Formula & Symmetry & Functional & Result \\
\hline
CaBa$_5$ & P-62m & HISS & unit-cell volume 386.2 Å³; number of atoms in the cell 6; volume per atom 64.37 Å³ \\
wurtzite-stannite Cu$_2$CdSiSe$_4$ & - & PBEsol & unit-cell volume (Z = 2) 352.1 Å³ \\
AlAuSeTe & I2$_1$2$_1$2$_1$ & PBEsol+D3 & unit-cell volume (16 atoms) 414.6 Å³ \\
Al$_2$PtRh & I4/mmm & r²SCAN & unit-cell volume (Z = 2) 110.3 Å³ \\